DFT results

SrNb$_{8}$O$_{14}$ (space group No. 55), N interstitial (N$_{\mathrm{i}}$); DFT (r2SCAN); volume change on inserting one N atom: 8.7 Å3; Δμ$_{tot}$ of the cell upon incorporation of a single N atom: 0.00 μ_B